rhombohedral BaPd(CO3)2 [R-3, rhombohedral] by r2SCAN meta-GGA => conventional cell volume (hexagonal axes) 403.2 Å³, number of atoms in the cell 30
monoclinic PbZrO4 [P2/c, monoclinic] by r2SCAN meta-GGA => conventional cell volume (Z = 2) 157.9 Å³
tetragonal ZnCoAlO4 [P4122, tetragonal] by r2SCAN+U => conventional cell volume (28 atoms) 262.9 Å³
tetragonal Li2SrSiS4 [I-42m, tetragonal] by r2SCAN meta-GGA => volume of the conventional unit cell 327.7 Å³, number of atoms in the cell 16
rhombohedral MgMn4S6 [R-3, rhombohedral] by DFT (PBEsol) => unit cell volume (hexagonal axes) 506.8 Å³, number of formula units Z 3
rhombohedral PbHg4SeTe4 [R3m, rhombohedral] by MACE-MPA-0 (machine-learned potential) => unit cell volume (hexagonal axes) 1138 Å³, number of atoms in the cell 30
orthorhombic HfZrTi2O8 [C222, orthorhombic] by CHGNet 0.3.0 (machine-learned potential) => volume of the conventional unit cell 315.0 Å³, number of atoms in the cell 24
monoclinic Na3HClF [C2/m, monoclinic] by HSEsol => volume of the conventional unit cell 389.3 Å³, number of formula units Z 4
monoclinic RbLiSnO2 [C2/m, monoclinic] by r2SCAN+rVV10 => volume of the unit cell 365.6 Å³, number of atoms in the cell 20
rhombohedral KLiSc2Te4 [R-3m, rhombohedral] by r2SCAN+rVV10 => conventional cell volume (hexagonal axes) 691.0 Å³, number of formula units Z 3
hexagonal Mg3RuRh2In3 [P-62m, hexagonal] by r2SCAN meta-GGA => volume of the unit cell (9 atoms) 160.5 Å³
tetragonal Zn2GeTe4 [I-4, tetragonal] by r2SCAN+rVV10 => cell volume V (14 atoms) 414.4 Å³
rhombohedral LuSc3GaN5 [R3m, rhombohedral] by PET-OMat-S (machine-learned potential) => cell volume (hexagonal axes, 30 atoms) 346.7 Å³
cubic CsTlNi2Cr3O12 [P213, cubic] by r2SCAN+U => conventional cell volume (76 atoms) 1112 Å³
monoclinic Pd3Rh4PtAg4 [Cm, monoclinic] by HSE06 hybrid DFT => unit cell volume 367.0 Å³, number of formula units Z 2, volume per atom 15.29 Å³
tetragonal YCoNiB2 [I-4m2, tetragonal] by WC => volume of the conventional unit cell (Z = 2) 114.0 Å³
monoclinic GeTe2O6 [P21/c, monoclinic] by r2SCAN meta-GGA => cell volume (Z = 2) 274.8 Å³, volume per atom 15.26 Å³
fluorite-type MgF2 by r2SCAN+U => cell volume (Z = 4) 119.3 Å³, volume per atom 9.940 Å³
tetragonal RbIn4Br5 [I4/m, tetragonal] by r2SCAN+rVV10 => volume of the conventional unit cell (Z = 2) 722.4 Å³
Sr2Zn5Ga [Cmcm] by r2SCAN meta-GGA => cell volume (Z = 4) 689.0 Å³
tetragonal WMoF6 [P4/mmm, tetragonal] by r2SCANh => unit cell volume 136.3 Å³, number of formula units Z 1
trigonal In4NAsSb2 [P3m1, trigonal] by DFT (PBEsol) => unit cell volume (Z = 1) 222.1 Å³
orthorhombic Ba2Cd2Cu4ZnHg [C222, orthorhombic] by HSE06 hybrid DFT => conventional cell volume (20 atoms) 468.6 Å³
hexagonal Zr2RuC [P63/mmc, hexagonal] by DFT (PBEsol) => unit cell volume 121.5 Å³, number of atoms in the cell 8, volume per atom 15.19 Å³
cubic RbCaCoH6 [F-43m, cubic] by r2SCAN meta-GGA => cell volume V (Z = 4) 426.6 Å³
wurtzite AlN [P63mc] by MS2 => unit cell volume (4 atoms) 41.84 Å³
simple cubic Sb by MS2 => unit cell volume 28.38 Å³, number of atoms in the cell 1, volume per atom 28.38 Å³
orthorhombic Mg(XeF2)2(AsF6)2 [Pbam, orthorhombic] by r2SCAN+rVV10 => cell volume V 664.4 Å³, number of atoms in the cell 42
cubic LaErPt4 [F-43m, cubic] by DFT (PBEsol) => unit cell volume (24 atoms) 449.0 Å³
monoclinic Hf3ZrS8 [Pm, monoclinic] by PET-MAD-S 1.6+D3(BJ) (machine-learned potential) => cell volume 271.7 Å³, number of formula units Z 1
ZrTiS4 [P-3m1] by SevenNet-0+D3(BJ) (machine-learned potential) => volume of the conventional unit cell 119.5 Å³, number of formula units Z 1, volume per atom 19.91 Å³
B-type Dy2O3 by r2SCAN meta-GGA => unit cell volume 411.0 Å³, number of formula units Z 6